Computed values

According to r²SCAN, La2Ir3CuSi4 in P-4m2, no. 115 has a states at Fermi level with spin-orbit coupling of 0.50 per eV per atom and a cohesive energy with spin-orbit coupling of 5.87 eV/atom.

At the r²SCAN level, Sr4CuAg3Zn2 in Cm shows a shortest distance from Sr to its first shell of neighbours of 3.221 Å and a longest distance from Sr to its first shell of neighbours of 4.020 Å.

At the Stillinger-Weber (force field) level, Hg4Se2STe in Amm2 shows a transverse speed of sound in a polycrystal of 1.490 km/s and an elastic Debye temperature of 162.9 K.

According to r²SCAN, tritin tetroxide in P42/mbc, no. 135 (T = 300 K) has a lattice thermal conductivity of 7.1 W/(m K), an isotopically pure lattice thermal conductivity of 7.3 W/(m K), a lattice thermal conductivity in 100 nm grains of 3.8 W/(m K), a lattice thermal diffusivity of 3.5 mm²/s, an isochoric heat capacity of 2.02 MJ/(m³ K) and a heat capacity weighted anharmonic linewidth percent of frequency of 1.7.

At the HSE06 level, Ba3Pa2PuN6 in C2/m, no. 12 shows a calculated band gap of 0.00 eV.

At the r2SCAN+rVV10 level, InGeTe3 in P-31m shows a highest mode slope of 4.2 cm-1/GPa, a highest mode Gruneisen parameter of 0.33, a least Gruneisen parameter of modes from 50 cm-1 of -0.4 and a bulk modulus of 23 GPa.

According to r²SCAN, the (100) La3BiO3 surface in C2/m, no. 12 (terminated by O over La2Bi, from the bulk band edges) has a surface electron affinity of 1.68 eV.

At the GGA-PBEsol level, Hf4RhAu in P4/mmm, no. 123 shows a lowest optical phonon at the zone centre (negative if imaginary) of 59.64 cm⁻¹, a resistivity from phonons at 300 K (in the basal plane) of 21.34 μΩ cm, a resistivity from phonons at 300 K (along c) of 46.18 μΩ cm, an electron-phonon coupling constant λ of 0.339 and an electrons' mean free path at 300 K of 6.909 nm.

At the r²SCAN level, MgZrIn6 in P4/mmm, no. 123 shows a unscreened plasma energy of free electrons of 5.12 eV, a least unscreened plasma energy over polarisations of 5.02 eV, a lowest plasmon of 12.14 eV, a plasmonic quality −ε1/ε2 at 633 nm of 0.61, a sunlight absorbed by an opaque piece of 26 % and a daylight through a 10 nm film of 15 %.

At the r²SCAN level, VGe in P213 shows an electrons per atom (filled shells, V 3d) of 4.0, a band centre from the Fermi level (filled shells, V 3d) of -1.65 eV, an electrons per atom (filled shells, Ge 4s) of 1.4, a band centre from the Fermi level (filled shells, Ge 4s) of -8.85 eV, an electrons per atom (filled shells, Ge 4p) of 2.9 and a band centre from the Fermi level (filled shells, Ge 4p) of -3.47 eV.

According to r²SCAN, Mg5RhAu2In2 in P4/mbm, no. 127 has a unscreened plasma energy of free electrons of 5.77 eV, a lowest plasmon of 10.25 eV, a plasmonic quality −ε1/ε2 at 633 nm of 1.0, a sunlight absorbed by an opaque piece of 21 %, a daylight through a 10 nm film of 23 % and a width of hyperbolic range of 0.00 eV.

At the r2SCAN+rVV10 level, C16H16N2O10Zn in P1, no. 1 shows an elastic constant (C24) of 3.1 GPa, an elastic constant (C25) of 5.5 GPa, an elastic constant (C26) of -10.8 GPa, an elastic constant (C34) of -0.7 GPa, an elastic constant (C35) of 3.1 GPa and an elastic constant (C36) of -3.2 GPa.

According to r2SCAN with HSE06 band edges, a Sr_{Ag} center in Ag3BiO3 in I41, no. 80 (8b position, fractional coordinates 0.03, 0.59, 0.12) (remark: further charges may be stable) has a transition level above valence band (+1/-1) of 2.06 eV and a transition level below conduction band (+1/-1) of 0.56 eV.

According to r²SCAN, Ta3Sb(PO4)6 in R3, no. 146 has a mean longitudinal polar phonon of 75 meV.

At the r2SCAN + SOC level, electrons in K2S5 in P212121 shows a Seebeck coefficient at 900 K (doping 1e+18 per cm³) of -720 μV/K, a Seebeck coefficient at 900 K (doping 1e+19 per cm³) of -522 μV/K, a Seebeck coefficient at 900 K (doping 1e+20 per cm³) of -324 μV/K and a Seebeck coefficient at 900 K (doping 1e+21 per cm³) of -132 μV/K.

At the r²SCAN level, the 193Ir Mössbauer spectrum of Sr2Ir4Sn3Bi in P-4m2, no. 115 shows a mean isomer shift against Ir metal of -0.30 mm/s.

According to HSE06 + SOC, electron transport in TlBe2F5 in C2/c, no. 15 has a Seebeck coefficient at 300 K (doping 1e+18 per cm³) of -468 μV/K, a Seebeck coefficient at 300 K (doping 1e+19 per cm³) of -274 μV/K and a Seebeck coefficient at 300 K (doping 1e+20 per cm³) of -111 μV/K.

At the r2SCANh level, Ni3Fe5AlCr3O15N in Cm, no. 8 shows a band gap by r2SCANh of 2.17 eV and an excess of the least direct gap over the band gap by r2SCANh of 0.10 eV.

At the HSEsol level, La6As2Se3S in C2, no. 5 shows a volume of 27.3 Å³/atom.

According to r²SCAN, Mg4Sn5 in I4/mmm has a plasma frequency of 6.59 eV, a rms Fermi velocity of 9.30 ×10⁵ m/s, a resistivity times mean free path of 11.3 ×10⁻¹⁶ Ω m², a lowest plasma frequency of 5.99 eV, a highest plasma frequency of 6.86 eV and a resistivity times mean free path along best axis of 10.8 ×10⁻¹⁶ Ω m².

According to r2SCAN+rVV10, the (211) Pd3Ge surface in I4/mcm, no. 140 has a work function of 4.82 eV.

At the r²SCAN level, Th2MgRuTl in P21/m shows an electrons per atom (filled shells, Tl 6s) of 1.5, a band centre from the Fermi level (filled shells, Tl 6s) of -6.96 eV, an electrons per atom (filled shells, Tl 6p) of 2.6 and a band centre from the Fermi level (filled shells, Tl 6p) of -1.82 eV.

According to r²SCAN, Ta2NbPt in P42/mmc has a bulk modulus of 232 GPa.

At the r2SCAN + SOC level, cubic perovskite rubidium lead trichloride shows a undoped conductivity over relaxation time (600 K) of 6.1e-05 ×10¹⁸ per Ω m s and a undoped conductivity over relaxation time (900 K) of 0.0033 ×10¹⁸ per Ω m s.

According to r²SCAN, BaZnSnSe4 in I-4, no. 82 has a volume of 31.5 Å³/atom.

At the r²SCAN level, SrPd2In2 in P4/nmm shows a states at the Fermi level of 0.48 per eV per atom.

According to r²SCAN, a neutral V_{In} center (site 1 of 2) in InGaAlP3 in Pm, no. 6 (vs. pure elements, 24 atoms/cell) has a formation energy of 4.39 eV.

At the r²SCAN level, zirconium germanate in I41/amd, no. 141 (T = 600 K) shows a lattice thermal conductivity within one 100 nm grain (a) of 5.2 W/(m K), a lattice thermal conductivity within one 100 nm grain (b) of 5.2 W/(m K) and a lattice thermal conductivity within one 100 nm grain (c) of 6.2 W/(m K).

At the r2SCAN+rVV10 level, La4SnBi2Te in I-4m2, no. 119 (remark: metallic, and in good metals electrons carry most of the heat) shows a bulk over shear modulus of 1.79, a longitudinal sound speed of 3.62 km/s, a transverse sound speed of 2.05 km/s, a mean sound speed of 2.28 km/s, a Debye temperature of 206 K and a minimum lattice thermal conductivity of 0.40 W/(m K).

According to r2SCAN + SOC, p-type conduction in CuIn2AsS2 in I-4m2, no. 119 (remark: The undoped crystal's own electrons and holes change the coefficient by 10 μV/K or more up to 10¹⁹ per cm³ at 300 K, up to 10²⁰ at 600 K and up to 10²⁰ at 900 K, and the second set's often at heavier doping and lower temperature too. Those values, of which some even have their sign reversed, hang on the overlap, and on giving electrons and holes the same relaxation time. r2SCAN can close a real gap) has a highest power factor over relaxation time (900 K) of 46 ×10¹⁰ W/(m K² s).

At the r²SCAN level, Ir2AuZn3 in Cmmm (remark: metallic, and in good metals electrons carry most of the heat) shows a bulk over shear modulus of 2.57, a longitudinal sound speed of 4.44 km/s, a transverse sound speed of 2.25 km/s, a mean sound speed of 2.52 km/s, a Debye temperature of 311 K and a minimum lattice thermal conductivity of 0.85 W/(m K).

According to r²SCAN, Ag3In2(PO4)3 in C2/c, no. 15 has a rms displacement at 298 K (P, a) of 0.083 Å, a rms displacement at 298 K (P, b) of 0.075 Å, a rms displacement at 298 K (P, c) of 0.073 Å, a rms displacement at 298 K (O, a) of 0.105 Å, a rms displacement at 298 K (O, b) of 0.106 Å and a rms displacement at 298 K (O, c) of 0.104 Å.